Simulation summary

PET-OMat-S (machine-learned potential) run on stannite Cu2CdGeTe4 finished: unit cell volume = 472.0 Å³, number of formula units Z = 2, volume per atom = 29.50 Å³
r2SCAN run on rhombohedral Cs2AlTe3O12 (R-3m, #166) finished: unit cell volume (hexagonal axes) = 769.5 Å³, number of atoms in the cell = 54
SOGGA11 run on tetragonal Nb4Rh (I4/m, #87) finished: unit cell volume = 169.3 Å³, number of atoms in the cell = 10
r2SCAN run on monoclinic Sr2Ge2Si (C2/c, #15) finished: unit cell volume (Z = 8) = 1107 Å³, volume per atom = 27.67 Å³
r2SCAN+rVV10 run on orthorhombic CuMg2InSe4 (Pmn21, #31) finished: unit cell volume (Z = 2) = 402.6 Å³
PET-OMAD-S+D3(BJ) (machine-learned potential) run on orthorhombic KAuZrS3 (Cmcm, #63) finished: unit cell volume (24 atoms) = 495.5 Å³
r2SCAN+rVV10 run on orthorhombic TlPbI2Br (Cmcm, #63) finished: unit cell volume = 767.4 Å³, number of atoms in the cell = 20
r2SCAN run on trigonal CaZn2CoTe4 (P3m1, #156) finished: unit cell volume (Z = 4) = 873.0 Å³
r2SCAN run on tetragonal Ta2Co3NiSi4 (P-4m2, #115) finished: unit cell volume (10 atoms) = 125.3 Å³
MACE-MPA-0 (machine-learned potential) run on FeCo5Pd2 (P3m1) finished: unit cell volume = 99.03 Å³, number of atoms in the cell = 8
r2SCAN run on Nb2Pt (I4/mcm) finished: unit cell volume (12 atoms) = 212.5 Å³, volume per atom = 17.71 Å³
optB88-vdW run on tetragonal Ag2LaInSi (I4mm, #107) finished: unit cell volume (Z = 2) = 223.7 Å³
mBEEF run on monoclinic Hf4Te3Se (C2, #5) finished: unit cell volume = 347.2 Å³, number of formula units Z = 2
r2SCAN run on hexagonal CaMg2P2 (P63/mmc, #194) finished: unit cell volume (Z = 2) = 217.5 Å³
PBEsol run on SrAg2SiS3Se (P1) finished: unit cell volume = 175.0 Å³, number of formula units Z = 1
r2SCAN+rVV10 run on tetragonal ZnTe (P4/nmm, #129) finished: unit cell volume = 110.2 Å³, number of formula units Z = 2